DFT results

Compound  Space group  System  Theory  Remark  Result
O9V3Zr  Cc, no. 9  -  HSE  -  volume 17.1 Å³ per atom
NaSr3CoO6  R-3c  -  r²SCAN+U  -  energy above hull 13 meV/atom; density 4.97 g/cm³
AsAuBaCa  F-43m, no. 216  -  WC  -  calculated band gap 0.34 eV
Ga2GePr2  Immm, no. 71  -  r²SCAN  -  density 6.85 g/cm³; energy above competing phases 224 meV/atom; states at Fermi level 0.45 per eV per atom
Cl2O3RbSeY  P-1, no. 2  free holes  r²SCAN with spin–orbit coupling  The holes are so heavy that they may hop rather than move in bands, which the calculation assumes  Seebeck coefficient at 300 K (doping 1e+18 per cm³) 720 μV/K; Seebeck coefficient at 300 K (doping 1e+19 per cm³) 521 μV/K; Seebeck coefficient at 300 K (doping 1e+20 per cm³) 324 μV/K; Seebeck coefficient at 300 K (doping 1e+21 per cm³) 136 μV/K
BaFeSi3  I4mm, no. 107  -  r²SCAN  -  interband ε2 (0.5 eV) 78; interband ε2 (0.75 eV) 47; interband ε2 (1 eV) 32; interband ε2 (1.25 eV) 19; interband ε2 (1.5 eV) 17; interband ε2 (2 eV) 14
HfRhZn3  P21/m, no. 11  -  r²SCAN  -  field gradient Vzz (Hf) -18.4 ×10²¹ V/m²; field gradient's asymmetry (Hf) 0.77; quadrupole coupling size (Hf) 1501 MHz; highest NQR line (Hf) 301 MHz; field gradient Vzz (Rh) 5.84 ×10²¹ V/m²; field gradient's asymmetry (Rh) 0.83
diamond (C)  -  Si_C–Ge_C  HSE  -  binding energy (positive if they attract) (Fermi level at the valence band's top) -2.29 eV; binding energy (positive if they attract) (Fermi level at mid-gap) -2.77 eV; binding energy (positive if they attract) (Fermi level at the conduction band's bottom) -2.77 eV; binding energy (positive if they attract) (between neutral defects) -2.77 eV
Cd2GeP4Sn  I-4, no. 82  -  DD-RSH-CAM+SOC  -  calculated band gap 1.35 eV
BiCdFO2  Pnma, no. 62  -  r²SCAN+rVV10  -  magnetic moment 0.00 μB per atom
InPd3Sc4  R-3m, no. 166  -  r²SCAN  metallic, and in good metals electrons carry most of the heat  bulk over shear modulus 2.90; longitudinal sound speed 4.82 km/s; transverse sound speed 2.34 km/s; mean sound speed 2.63 km/s; Debye temperature 294 K; minimum lattice thermal conductivity 0.74 W/(m K)
CaCu3Fe2O12Sb2  Pn-3, no. 201  -  r²SCAN+U  -  sizes of spin moments (with spin-orbit coupling, Cu) 0.68 μB; sizes of spin moments (with spin-orbit coupling, Fe) 4.02 μB; net spin moment (with spin-orbit coupling) 7.00 μB per formula unit